Calculated properties

Ba2SmInSe5 in Cmc21 (on the r2SCAN+rVV10 structure) was studied in B3LYP (remark: 4f levels left out), where its calculated bandgap energy equals 2.27 eV. Within DFT-HSE06, SrAu2GeSe4 in I222 is found to have a calculated bandgap energy of 1.14 eV. BaCaScTaO6 in F-43m was studied in GW (G0W0 from HSE06), where its calculated bandgap energy equals 5.44 eV. Mg2LaNbO6 in C2/m was studied in DFT-HSE06, where its calculated bandgap energy equals 4.47 eV. Within DFT-HSE06, Mg2HfPb in P4/mmm is found to have a calculated bandgap energy of 0.00 eV. Ca2Fe4B4ON in Cmmm was studied in DFT (LDA), where its calculated bandgap energy equals 0.00 eV. Sc2SiSe in Cmcm was studied in DFT-r2SCAN, where its calculated bandgap energy equals 0.00 eV. Within DFT-HSE06, ZnMoN2 in P63/mmc (-0.5% biaxial strain in the (0001) plane) is found to have a calculated bandgap energy of 0.97 eV. Ag2Pt3O8 in C2/m was studied in DFT-HSE06, where its calculated bandgap energy equals 0.00 eV. ordered CdTe0.5Se0.25S0.25 in R3m was studied in r2SCAN+rVV10, where its calculated bandgap energy equals 0.52 eV. Within rMS-RPBEl, TiRhCu in C2/c is found to have a calculated bandgap energy of 0.00 eV. AuZn in P-6m2 was studied in DFT-HSE06, where its calculated bandgap energy equals 0.00 eV. When AuZn (CsCl type, Pm-3m) is measured, the band gap is 0 eV (a metal, no gap).